DFT results

- monoclinic Sc$_4$ZrO (C2/c), +4.5% uniaxial strain along [100], other dimensions held: PBEsol DOS within ~0.4 eV of E$_F$ 1.195 states/eV per atom, E$_{strain}$ 16.57 meV/atom, σ$_{uniaxial}$ (tensile > 0) 6.040 GPa
- triclinic KMnAs$_2$O$_7$ (P$\bar{1}$): r²SCAN+U principal EFG component V$_{zz}$ at the Mn site -3.60 ×10²¹ V/m², (V$_{xx}$ − V$_{yy}$)/V$_{zz}$ at the Mn site 0.10, abs(C$_Q$) for Mn 28.7 MHz, highest NQR transition frequency for Mn 8.60 MHz
- La4Te2I3 (P-3m1): optB86b-vdW barrier height for layer gliding 1.42 meV/Å², interlayer sliding barrier (at the harder gap if there are two) 1.42 meV/Å²
- monoclinic Cu2SiS3 (Cc): r2SCAN n for E ∥ (θ = 88° from z, φ = 180° from x) 2.770, index of refraction for b-polarized light 2.821, n for E ∥ (θ = 2° from z, φ = 0° from x) 2.910
- Ag8GeS6 (Pna21), Fe on Ge's site, in the growth that favours it most: r²SCAN with HSE06 band edges (remark: further charges may be stable) defect formation energy E^f for a mid-gap Fermi level 0.62 eV
- rhombohedral Rh$_4$Zn$_3$Sn (R$\bar{3}$m): r2SCAN orbital-resolved DOS at E$_F$ for Rh 4d (eV⁻¹ per Rh atom) 0.46, orbital-resolved DOS at E$_F$ for Zn 3d (eV⁻¹ per Zn atom) 0.012, orbital-resolved DOS at E$_F$ for Sn 5s (eV⁻¹ per Sn atom) 0.030, orbital-resolved DOS at E$_F$ for Sn 5p (eV⁻¹ per Sn atom) 0.14
- tetragonal Y$_2$ZrPd$_5$Al$_2$ (P4/mbm): r2SCAN real part of the dielectric function at 633 nm -4.8, imaginary permittivity ε″ at 633 nm 11
- trigonal MnScPaO$_6$ (P312): r²SCAN+U principal EFG component V$_{zz}$ at the Mn site -0.30 ×10²¹ V/m², (V$_{xx}$ − V$_{yy}$)/V$_{zz}$ at the Mn site 0.00, abs(C$_Q$) for Mn 2.37 MHz, highest NQR transition frequency for Mn 0.712 MHz, principal EFG component V$_{zz}$ at the Sc site 2.19 ×10²¹ V/m², (V$_{xx}$ − V$_{yy}$)/V$_{zz}$ at the Sc site 0.00
- monoclinic SnTaNbO$_6$ (Cm): r²SCAN shifted to the HSE06 gap energy at which direct absorption first reaches 1 per micrometre 3.61 eV, theoretical excess of the optical onset over the energy gap 0.50 eV, energy at which direct absorption first reaches 10 per micrometre 3.68 eV, absorption coefficient at 589 nm from direct transitions 0.00 per μm, ideal solar conversion efficiency of a 0.5 micron thick PV cell without phonon-assisted absorption 0.7 %
- monoclinic CsNpPuCl$_6$ (C2/c): r²SCAN+rVV10 shifted to the HSE06 gap refractive index in the long-wavelength limit 1.90, high-frequency dielectric constant 3.62, 589 nm refractive index 1.68, zero-frequency electronic birefringence Δn(0) 0.482, optical birefringence at 589 nm 0.424, energy at which direct absorption first reaches 1 per micrometre 1.43 eV
- tetragonal AgSbF$_4$ (I4$_1$md), 121Sb Mössbauer effect: r2SCAN Sb IS vs. InSb -3.75 mm/s, signed quadrupole coupling constant (QCC) of Sb 14.30 mm/s, principal EFG component V$_{zz}$ at the Sb site -32.6 ×10²¹ V/m², (V$_{xx}$ − V$_{yy}$)/V$_{zz}$ at the Sb site 0.46
- tetragonal Ca$_2$YPt$_4$Ga$_3$ (P$\bar{4}$m2): r2SCAN theoretical E$_g$^SOC 0.00 eV
- monoclinic KCo$_5$Se$_8$ (C2/m): r2SCAN principal EFG component V$_{zz}$ at the K site -1.93 ×10²¹ V/m², (V$_{xx}$ − V$_{yy}$)/V$_{zz}$ at the K site 0.68, abs(C$_Q$) for K 2.82 MHz, highest NQR transition frequency for K 1.51 MHz
- orthorhombic Zr$_4$CN (Imma): PBEsol average volume per atom 16.4 Å³/atom
- CaCoN (P4/mmm): r²SCAN+U and PBEsol+U total (electronic + ionic) dielectric constant 20.4
- cubic MnRhCuGa (F$\bar{4}$3m): r2SCAN reflectivity at 450 nm 51 %, reflectivity at 550 nm 51 %, reflectivity at 633 nm 49 %, reflectivity at 650 nm 50 %